DFT results

## Au8Al2Sn (space group C2/m), Al 2p level, reference: aluminium, in space group 225
r²SCAN results
binding energy from the Fermi level: 73.50 eV
binding energy shift: 0.80 eV
initial state part of the shift: 0.63 eV
screening part of the shift: 0.16 eV

## CoRu (space group Pmma), Ru 3d level, reference: ruthenium, in space group 194
r²SCAN results
binding energy from the Fermi level: 279.83 eV
binding energy shift: -0.17 eV
initial state part of the shift: -0.10 eV
screening part of the shift: -0.07 eV

## Ba3ZrRu2O9 (space group P63/mmc), Ba 3d core level, reference: barium, in space group 229
r²SCAN results
binding energy from the Fermi level: 779.34 eV
binding energy shift: -1.16 eV
initial state part of the shift: -2.55 eV
screening part of the shift: 1.39 eV

## AgPSe (space group Pnma), Ag 3d level, reference: silver, in space group 225
r²SCAN results
binding energy from the Fermi level: 368.34 eV
binding energy shift: 0.04 eV
initial state part of the shift: -0.48 eV
screening part of the shift: 0.52 eV

## BiIn2S4 (space group Imma), S 2p3/2 level
HSE results
binding energy from the Fermi level: 161.80 eV

## pyrochlore iridate Y2Ir2O7, Ir 4f level, reference: iridium, in space group 225
r²SCAN results
binding energy from the Fermi level: 60.75 eV
binding energy shift: -0.05 eV
initial state part of the shift: 0.05 eV
screening part of the shift: -0.10 eV